Calculations on GaAl3P2Sb2 [R3m] with GAM yield a heat of formation of 0.2 eV per atom.

With DFT-r2SCAN, we obtain for alpha-WLa2O6 a heat of formation of -3.3 eV per atom. When WLa2O6 (phase not stated) is measured, the formation enthalpy is -2807 kJ/mol.

Calculations on Sn3InAg8 [Imm2, orthorhombic] with DFT-PBEsol yield a heat of formation of 0.0 eV per atom.

With r²SCAN+U, we obtain for KMo3O14P2 [P21/m, monoclinic] a heat of formation of -2.2 eV per atom.

With DFT-HSE06, we obtain for K3SeO4F [I4/mcm, tetragonal] a heat of formation of -1.8 eV per atom.

With r²SCAN+rVV10, we obtain for RhAc2Cl [R-3m, rhombohedral] a heat of formation of -1.4 eV per atom.

With DFT (LDA), we obtain for Pb4Ca2Se3S3 [Pmmm, orthorhombic] (remark: doubtful: it includes the strain energy of another functional's geometry) a heat of formation of -1.1 eV per atom.

With DFT-r2SCAN, we obtain for K3Nb3O12B2 [P31m, trigonal] a heat of formation of -2.7 eV per atom.

With DFT-r2SCAN, we obtain for Pd6Ba5Ge6 [Im-3m, cubic] a heat of formation of -0.7 eV per atom.

Calculations on RbSnGeSiP3 [Pnma] with r²SCAN+rVV10 yield a heat of formation of -0.3 eV per atom.

Calculations on InMgLa6 [P4/mmm, tetragonal] with DFT-r2SCAN yield a heat of formation of -0.1 eV per atom.

Calculations on HfNpN2Te [P21/m, monoclinic] with DFT-r2SCAN yield a heat of formation of -1.6 eV per atom.

With AM05, we obtain for W2CaBaO8 [I-4, tetragonal] a heat of formation of -2.7 eV per atom.

With DFT-r2SCAN, we obtain for CoCuSr2Si2 [P-4m2, tetragonal] a heat of formation of -0.3 eV per atom.

With DFT-r2SCAN, we obtain for AgRhTeO6 [P-31c] a heat of formation of -0.8 eV per atom.

With vdW-DF2, we obtain for CdHfPd2 [Fm-3m] (remark: doubtful: it includes the strain energy of another functional's geometry) a heat of formation of -0.5 eV per atom.

With DFT-r2SCAN, we obtain for Ir4Ce2LiSi3 [P-4m2, tetragonal] a heat of formation of -1.0 eV per atom.

With DFT-r2SCAN, we obtain for SnCrSe2 [P1, triclinic] a heat of formation of -0.5 eV per atom.

With DFT-PBEsol, we obtain for GaInCu2Te4 [I-42m, tetragonal] a heat of formation of -0.2 eV per atom.

Calculations on LaIr4Hg [P63mc] (no spin) with DFT-r2SCAN yield a heat of formation of -0.3 eV per atom.

With DFT-r2SCAN, we obtain for Na2CrVN4 [I-4] a heat of formation of -0.7 eV per atom.

With r²SCAN+D4, we obtain for GeTeS [P21/c] a heat of formation of -0.2 eV per atom.

With r²SCAN+rVV10, we obtain for MgHf3S6 [R-3] a heat of formation of -1.8 eV per atom.

With DFT-r2SCAN, we obtain for Sn3PbSe4 [Cmmm, orthorhombic] a heat of formation of -0.5 eV per atom.

Calculations on AlCuCa [P-6m2, hexagonal] with DFT-PBEsol yield a heat of formation of -0.2 eV per atom.

Calculations on Pb2RuFeNb2Li2 [P-4m2, tetragonal] (periodic 1/1 multilayer) with DFT-PBEsol yield a heat of formation of 0.0 eV per atom.

With DFT-r2SCAN, we obtain for MgY2Se4 [Fd-3m, cubic] a heat of formation of -2.0 eV per atom.

Calculations on ordered Sn0.5Si0.5O2 [I-4m2, tetragonal] with RPA@r²SCAN yield a heat of formation of -2.2 eV per atom.

With DFT-HSE06, we obtain for Au2RhLa [I4/mmm, tetragonal] a heat of formation of -0.7 eV per atom.

With rVV10, we obtain for ZB indium(III) phosphide a heat of formation of -0.2 eV per atom. In experiments on InP (F-43m), the formation enthalpy is -88.7 kJ/mol (298 K).

With r²SCAN+rVV10, we obtain for C7H7ClN2 [Cc] a heat of formation of -0.1 eV per atom.

Calculations on AlK2LiCl6 [Fm-3m, cubic] with SevenNet-0 (machine-learned potential) yield a heat of formation of -1.9 eV per atom.